When LiSr3PtO6 (R-3c) is calculated with r2SCAN meta-GGA, the total magnetic moment is 1.00 μB per formula unit. When La2O7Pd2 (Fd-3m, no. 227) is calculated with r2SCAN+rVV10, the total magnetic moment is 0.00 μB per formula unit.